r2SCAN+rVV10 gives CsMo$_{3}$Se$_{3}$ (P6$_{3}$/m) a 450 nm reflectance of 40 %, a 550 nm reflectance of 37 %, a 633 nm reflectance of 33 % and a 650 nm reflectance of 32 %.
r2SCAN meta-GGA predicts that LaMg$_{5}$ (P6/mmm) has a 450 nm reflectance of 59 %, a 550 nm reflectance of 67 %, a 633 nm reflectance of 70 % and a 650 nm reflectance of 71 %.